Simulation summary

r2SCAN+rVV10 run on KNa₂YBr₆ (space group R3) finished: energy above the hull (EAH) = 26 meV/atom, atomization energy per atom = 3.61 eV atom⁻¹, volumetric mass density = 3.37 g/cm³
r2SCAN+rVV10 run on Cs₂NaErBr₆ (space group Fm-3m) (remark: 4f levels left out) finished: energy above the hull (EAH) = 0.0 meV/atom, volumetric mass density = 4.47 g/cm³
DFT (r2SCAN) run on LiCuTe (space group P4/nmm) finished: energy above the hull (EAH) = 39 meV/atom, atomization energy per atom = 3.18 eV atom⁻¹, volumetric mass density = 5.73 g/cm³, formation energy with SOC = -0.589 eV atom⁻¹
DFT (r2SCAN) run on Ba₂Ag₂CoO₂Se₂ (space group I4/mmm) finished: energy above the hull (EAH) = 60 meV/atom, atomization energy per atom = 4.30 eV atom⁻¹, volumetric mass density = 6.80 g/cm³
r2SCAN+rVV10 run on Ta₃I₇ (space group Cmce) finished: energy above the hull (EAH) = 0.0 meV/atom, atomization energy per atom = 4.07 eV atom⁻¹, volumetric mass density = 6.84 g/cm³, formation energy with SOC = -0.536 eV atom⁻¹ [measured: density 6.85 g/cm³]
DFT (r2SCAN) run on PbC4O4 (space group I41/amd) finished: energy above the hull (EAH) = 366 meV/atom, atomization energy per atom = 5.65 eV atom⁻¹, volumetric mass density = 3.78 g/cm³, formation energy with SOC = -0.649 eV atom⁻¹
DFT (r2SCAN) run on K₂U₃N₆ (space group C2/m) finished: energy above the hull (EAH) = 47 meV/atom, atomization energy per atom = 5.54 eV atom⁻¹, volumetric mass density = 7.01 g/cm³, formation energy with SOC = -1.330 eV atom⁻¹
DFT (r2SCAN) run on CuMg₉O₁₀ (space group C2/m) finished: energy above the hull (EAH) = 29 meV/atom, atomization energy per atom = 5.11 eV atom⁻¹, volumetric mass density = 3.94 g/cm³
r2SCAN+rVV10 run on Cs₂Hg₂P₂Se₆ (space group C2/m) finished: energy above the hull (EAH) = 73 meV/atom, atomization energy per atom = 2.76 eV atom⁻¹, volumetric mass density = 5.26 g/cm³, formation energy with SOC = -0.565 eV atom⁻¹
r2SCAN+rVV10 run on C20H20N4 (space group P-1) finished: energy above the hull (EAH) = 202 meV/atom, atomization energy per atom = 4.99 eV atom⁻¹, volumetric mass density = 1.33 g/cm³
r2SCAN+rVV10 run on C₂₈H₃₂N₂Si₂ (space group P-1) finished: energy above the hull (EAH) = 214 meV/atom, atomization energy per atom = 4.87 eV atom⁻¹, volumetric mass density = 1.21 g/cm³
DFT (r2SCAN) run on Cs2TlZn2F7 (space group I4/mmm) finished: energy above the hull (EAH) = 13 meV/atom, atomization energy per atom = 3.68 eV atom⁻¹, volumetric mass density = 6.06 g/cm³, formation energy with SOC = -2.615 eV atom⁻¹
DFT (r2SCAN) run on LiCaRhF₆ (space group P-31c) finished: energy above the hull (EAH) = 0.0 meV/atom, atomization energy per atom = 4.54 eV atom⁻¹, volumetric mass density = 3.87 g/cm³
DFT (r2SCAN) run on scheelite-type zirconium(IV) silicate finished: energy above the hull (EAH) = 69 meV/atom, atomization energy per atom = 6.97 eV atom⁻¹, volumetric mass density = 5.15 g/cm³ [measured: density 5.16 g/cm³ (reidite, scheelite type)]
r2SCAN+rVV10 run on B₈P₄Br₆ (space group P-1) finished: energy above the hull (EAH) = 294 meV/atom, atomization energy per atom = 4.28 eV atom⁻¹, volumetric mass density = 2.70 g/cm³
r2SCAN+rVV10 run on RaAcAgTe3 (space group Cmcm) finished: energy above the hull (EAH) = 0.0 meV/atom, atomization energy per atom = 4.24 eV atom⁻¹, volumetric mass density = 7.09 g/cm³, formation energy with SOC = -1.528 eV atom⁻¹
DFT (r2SCAN) run on Zr₃O₃N₂ (space group Cm) finished: energy above the hull (EAH) = 37 meV/atom, atomization energy per atom = 7.27 eV atom⁻¹, volumetric mass density = 5.06 g/cm³
r2SCAN+rVV10 run on CsTlI₂ (space group P4/mmm) finished: energy above the hull (EAH) = 20 meV/atom, atomization energy per atom = 2.75 eV atom⁻¹, volumetric mass density = 5.93 g/cm³, formation energy with SOC = -1.192 eV atom⁻¹
r2SCAN+U run on LiCrSi₂O₆ pyroxene (space group C2/c) finished: energy above the hull (EAH) = 0.0 meV/atom, volumetric mass density = 3.43 g/cm³
r2SCAN+U+rVV10 run on AgCrSnCl₆ (space group P312) finished: energy above the hull (EAH) = 65 meV/atom, volumetric mass density = 3.69 g/cm³, formation energy with SOC = -1.083 eV atom⁻¹
r2SCAN+rVV10 run on (HCl)2(Br2) (space group P-1) finished: energy above the hull (EAH) = 22 meV/atom, atomization energy per atom = 2.11 eV atom⁻¹, volumetric mass density = 2.82 g/cm³
DFT (r2SCAN) run on NbFeRuAl (space group F-43m) finished: energy above the hull (EAH) = 36 meV/atom, atomization energy per atom = 5.70 eV atom⁻¹, volumetric mass density = 8.38 g/cm³
DFT (r2SCAN) run on Na2TlPuF6 (space group R3) finished: energy above the hull (EAH) = 77 meV/atom, atomization energy per atom = 4.43 eV atom⁻¹, volumetric mass density = 6.12 g/cm³, formation energy with SOC = -3.126 eV atom⁻¹
r2SCAN+rVV10 run on LiTlOsCl₆ (space group P-31c) finished: energy above the hull (EAH) = 58 meV/atom, atomization energy per atom = 3.38 eV atom⁻¹, volumetric mass density = 4.33 g/cm³, formation energy with SOC = -1.089 eV atom⁻¹
DFT (r2SCAN) run on NaMnS2 (space group Pmn21) finished: energy above the hull (EAH) = 0.0 meV/atom, atomization energy per atom = 3.70 eV atom⁻¹, volumetric mass density = 3.10 g/cm³
r2SCAN+rVV10 run on Cu₃(SeO₃)₂Br₂ (space group C2/m) finished: energy above the hull (EAH) = 0.0 meV/atom, atomization energy per atom = 3.65 eV atom⁻¹, volumetric mass density = 4.77 g/cm³
r2SCAN+rVV10 run on K5GaI6 (space group C2/m) finished: energy above the hull (EAH) = 39 meV/atom, atomization energy per atom = 2.81 eV atom⁻¹, volumetric mass density = 3.41 g/cm³, formation energy with SOC = -1.433 eV atom⁻¹
r2SCAN+U run on PuO(PO4) (space group Pnma) finished: energy above the hull (EAH) = 112 meV/atom, volumetric mass density = 5.81 g/cm³
DFT (r2SCAN) run on TbCuS₂ (space group P2₁/c) (remark: 4f levels left out) finished: energy above the hull (EAH) = 0.0 meV/atom, volumetric mass density = 6.38 g/cm³
r2SCAN+rVV10 run on magnesium indium selenide (space group P-1) finished: energy above the hull (EAH) = 0.0 meV/atom, atomization energy per atom = 3.48 eV atom⁻¹, volumetric mass density = 4.96 g/cm³
r2SCAN+rVV10 run on SrMg₃Br₈ (space group R-3m) finished: energy above the hull (EAH) = 57 meV/atom, atomization energy per atom = 3.43 eV atom⁻¹, volumetric mass density = 3.79 g/cm³
DFT (r2SCAN) run on Ba₄Pb₂Zn₄B₁₄O₃₁ (space group P1) finished: energy above the hull (EAH) = 0.0 meV/atom, atomization energy per atom = 6.08 eV atom⁻¹, volumetric mass density = 4.56 g/cm³, formation energy with SOC = -2.534 eV atom⁻¹